{"compound": "C₄H₁₀O₃Se₃", "space_group": "P1", "method": "r²SCAN+D3", "cell volume V [Å³]": 240.2, "number of atoms in the cell": 20}
{"compound": "Ti₃VPt₂Si₃", "space_group": "P3m1", "method": "PBEsol", "volume of the unit cell [Å³]": 149.4, "number of atoms in the cell": 9, "volume per atom [Å³]": 16.61}
{"compound": "LuCuSn2", "space_group": "P4/nmm", "method": "PET-OMAD-S (machine-learned potential)", "unit cell volume [Å³]": 166.5, "number of formula units Z": 2, "volume per atom [Å³]": 20.81}
{"compound": "LaMnSi", "space_group": "P4/nmm", "method": "r2SCAN", "cell volume (Z = 2) [Å³]": 133.1}
{"compound": "CsRbAl₂BrCl₅", "space_group": "Imm2", "method": "MACE-MPA-0 (machine-learned potential)", "remark": "doubtful: it relaxed to a cell whose proportions differ from the given one's by over 8%", "volume of the unit cell [Å³]": 685.2, "number of atoms in the cell": 20, "volume per atom [Å³]": 34.26}
{"compound": "L12 LaPb3", "space_group": "Pm-3m", "method": "PBE+D3(BJ)", "cell volume V (4 atoms) [Å³]": 117.1}
{"compound": "HfMnSn2", "space_group": "Pnnm", "method": "r2SCAN", "unit cell volume (48 atoms) [Å³]": 977.8}
{"compound": "Mg₄LaCd", "space_group": "P4/mmm", "method": "r2SCAN", "unit cell volume (Z = 1) [Å³]": 147.9}
{"compound": "ZrTiN2", "space_group": "R-3m", "method": "PET-OMat-S (machine-learned potential)", "unit cell volume (hexagonal axes, 12 atoms) [Å³]": 130.8}
{"compound": "InAlP₂", "space_group": "Pmc2₁", "method": "GFN1-xTB (tight binding)", "cell volume V [Å³]": 189.9, "number of formula units Z": 2}
{"compound": "Fe₆PtAg", "space_group": "P4/mmm", "method": "PET-OMat-S (machine-learned potential)", "remark": "doubtful: it relaxed to a cell whose proportions differ from the given one's by over 8%", "unit cell volume (Z = 1) [Å³]": 105.5}
{"compound": "YScO3", "space_group": "P63/mmc", "method": "PBE", "unit cell volume (Z = 2) [Å³]": 136.9}
{"compound": "Ag₄SrPbO₄", "space_group": "C2", "method": "r2SCAN", "cell volume V [Å³]": 359.6, "number of formula units Z": 2}
{"compound": "Ca3YLu2Co6", "space_group": "Cmmm", "method": "PET-OMat-S (machine-learned potential)", "volume of the conventional unit cell [Å³]": 455.6, "number of atoms in the cell": 24}
{"compound": "TaGeC₂", "space_group": "P6₃mc", "method": "PBE", "conventional cell volume [Å³]": 109.3, "number of atoms in the cell": 8}
{"compound": "TiO₂", "space_group": "P3̄1m", "method": "r²SCAN+U+rVV10", "volume of the unit cell (Z = 3) [Å³]": 91.44}
{"compound": "Ba2SbO6", "space_group": "Fm-3m", "method": "MACE-MPA-0 (machine-learned potential)", "unit-cell volume (Z = 4) [Å³]": 618.0}
{"compound": "Li3ClI2", "space_group": "Imm2", "method": "PET-OMat-S (machine-learned potential)", "volume of the conventional unit cell (Z = 2) [Å³]": 344.8}
{"compound": "Au₃Cu₃In₂", "space_group": "Amm2", "method": "r2SCAN", "unit-cell volume (16 atoms) [Å³]": 263.4, "volume per atom [Å³]": 16.46}
{"compound": "Rb₂HfI₂Cl₄", "space_group": "I4/mmm", "method": "SevenNet-0 (machine-learned potential)", "unit-cell volume [Å³]": 672.6, "number of formula units Z": 2}
{"compound": "W₂VS₅Te", "space_group": "P3m1", "method": "SCAN+rVV10", "volume of the unit cell (Z = 1) [Å³]": 170.7}
{"compound": "Sr2GaNbO6", "space_group": "I4/m", "method": "r2SCAN", "volume of the unit cell (20 atoms) [Å³]": 246.2}
{"compound": "Ag2Te", "space_group": "P63/mmc", "method": "LDA", "unit-cell volume (6 atoms) [Å³]": 125.3}
{"compound": "MgCdSi₂As₄", "space_group": "I4̄", "method": "r2SCAN", "unit cell volume [Å³]": 378.4, "number of formula units Z": 2}
{"compound": "Ga₃AlAsP₂Sb", "space_group": "Amm2", "method": "r2SCAN", "cell volume V (32 atoms) [Å³]": 731.9, "volume per atom [Å³]": 22.87}
{"compound": "V2Ni", "space_group": "I4/mmm", "method": "PET-OMat-S (machine-learned potential)", "unit cell volume [Å³]": 76.15, "number of formula units Z": 2, "volume per atom [Å³]": 12.69}
{"compound": "TiSiO₄", "space_group": "P6₃mc", "method": "rigid-ion Morse (force field)", "unit cell volume [Å³]": 240.2, "number of formula units Z": 2}
{"compound": "Cd₃SnTe₄", "space_group": "P4/mmm", "method": "PET-OMAD-S (machine-learned potential)", "volume of the unit cell (Z = 1) [Å³]": 222.9}
{"compound": "CsVS₃", "space_group": "P1̄", "method": "PBEsol", "cell volume [Å³]": 269.4, "number of formula units Z": 2}
{"compound": "HgIn₂Te₄", "space_group": "I4̄2m", "method": "revPBE+D3", "unit cell volume [Å³]": 473.5, "number of formula units Z": 2}
{"compound": "Ga3Se4", "space_group": "Pnma", "method": "r²SCAN+rVV10", "volume of the conventional unit cell (56 atoms) [Å³]": 1489}
{"compound": "Cu₂MnSnS₄", "space_group": "Fmm2", "method": "r²SCAN+rVV10", "conventional cell volume [Å³]": 641.7, "number of atoms in the cell": 32}